Simulation summary

a photodiode's simulation (drift-diffusion, with HSE06's gap and AMSET on r2SCAN's bands) gives SrHBr in No. 129 a η × f_3dB of 0.00 GHz and a QE at 355 nm of 0.00 %.